| Compound | Symmetry | Method | Remark | Top optical phonon [cm-1] |
|---|---|---|---|---|
| cubic Au1 Pt4 Tb1 | F-43m | PET-OMat-S (machine-learned potential) | without LO-TO splitting | 241 |
| TaMoPt8 | Cmmm | PET-OMAD-S (machine-learned potential) | without LO-TO splitting | 224 |